Simulation summary

At the PBE+D3 level, CsLiZnF4 (space group P4/mmm) shows a cell volume (7 atoms) of 115.0 Å³.
According to PET-OMat-S (machine-learned potential), MnPdNi6 (space group P-6m2) has a unit-cell volume of 93.57 Å³, a number of atoms in the cell of 8 and a volume per atom of 11.70 Å³.
At the r²SCAN level, SrSiO3 (space group Pm-3m) shows a unit-cell volume of 48.95 Å³ and a number of formula units Z of 1.
According to GGA-PBEsol, InAl3P3Sb (space group Amm2) has a unit-cell volume (16 atoms) of 376.5 Å³ and a volume per atom of 23.53 Å³.
At the r²SCAN level, Cs2Ag2TiS4 (space group P42/mcm) shows a unit-cell volume of 509.6 Å³ and a number of atoms in the cell of 18.
According to vdW-DF3-opt1, C8H24In2N2 (space group P21/c) has a unit cell volume (Z = 2) of 663.8 Å³.
According to GGA-PBEsol, RuCoNiSi6 (space group I4mm) has a cell volume of 240.6 Å³, a number of formula units Z of 2 and a volume per atom of 13.36 Å³.
According to GGA-PBEsol, Sr2AuP (space group R3m) has a cell volume (hexagonal axes) of 365.4 Å³, a number of formula units Z of 3 and a volume per atom of 30.45 Å³.
According to r²SCAN, C14 ScFe2 (space group P6_3/mmc) has a volume of the conventional unit cell (Z = 4) of 175.3 Å³.
According to rigid-ion Morse (force field), Li2SrSiO4 (space group P3_121) has a volume of the conventional unit cell of 279.8 Å³, a number of formula units Z of 3 and a volume per atom of 11.66 Å³.
At the r²SCAN level, YAl2Si2 (space group P-3m1) shows a cell volume of 99.94 Å³ and a number of formula units Z of 1.
At the GGA-PBE level, ZrHfS4 (space group P4/mmm) shows a unit cell volume of 121.0 Å³ and a number of formula units Z of 1.
At the r2SCAN+rVV10 level, LaPdCuZn (space group R3m) shows a unit cell volume (hexagonal axes, Z = 3) of 236.6 Å³.
At the r2SCAN+rVV10 level, Ba12Ni2Bi5Te (space group Pm) shows a unit cell volume (Z = 1) of 803.8 Å³.
At the GGA-PBE level, B2 CoAl (space group Pm-3m) shows a unit-cell volume of 23.18 Å³ and a number of atoms in the cell of 2.
According to MS-B86bl, Ag2SbGaO4 (space group P-3m1) has a unit cell volume (8 atoms) of 114.8 Å³ and a volume per atom of 14.36 Å³.
According to r²SCAN, ZrPdZn11 (space group C2/m) has a conventional cell volume of 382.5 Å³ and a number of formula units Z of 2.
According to r2SCAN+D4, Tb3NS3 (space group Pnma) has a conventional cell volume (28 atoms) of 587.4 Å³.
According to r2SCAN0, fluorite-type RaF2 has a unit-cell volume (Z = 4) of 258.3 Å³.
At the r2SCAN+rVV10 level, CsRbInBr3 (space group Cmmm) shows a unit cell volume (Z = 4) of 907.4 Å³ and a volume per atom of 37.81 Å³.
According to GGA-PBEsol, Sr2ZrTiO6 (space group P4mm) has a cell volume of 130.6 Å³, a number of formula units Z of 1 and a volume per atom of 13.06 Å³.
According to GGA-PBE, RuAl2 (space group P-3m1) has a volume of the unit cell of 45.13 Å³, a number of atoms in the cell of 3 and a volume per atom of 15.04 Å³.
At the r²SCAN level, NbMoBC (space group Cmcm) shows a unit cell volume (Z = 4) of 173.0 Å³ and a volume per atom of 10.81 Å³.
At the r2SCAN+D4 level, GeSe (space group Pca2_1) shows a unit cell volume (Z = 20) of 984.8 Å³.
At the r²SCAN level, W2TiVO8 (space group Cmmm) (remark: not the ground state) shows a volume of the conventional unit cell (Z = 2) of 257.0 Å³.
According to r²SCAN, LiErO2 (space group P2_1/c) has a unit cell volume of 199.4 Å³ and a number of atoms in the cell of 16.
At the r²SCAN level, KBaI3 (space group R-3) shows a cell volume (hexagonal axes) of 1586 Å³ and a number of formula units Z of 6.
According to SevenNet-0 (machine-learned potential), V2Co (space group I4/mcm) has a cell volume V (12 atoms) of 152.4 Å³.
According to r²SCAN, ZrRuSi (space group Pnma) has a unit cell volume of 193.4 Å³ and a number of atoms in the cell of 12.
At the r²SCAN level, ScGaHfO5 (space group P2/m) shows a volume of the unit cell (64 atoms) of 815.4 Å³.
At the r²SCAN level, Sr5Ta4O15 (space group P-3c1) shows a unit-cell volume (Z = 2) of 639.8 Å³.
According to SevenNet-0 (machine-learned potential), MnFe3Pt3Ni (space group Pmm2) has a cell volume of 107.5 Å³ and a number of atoms in the cell of 8.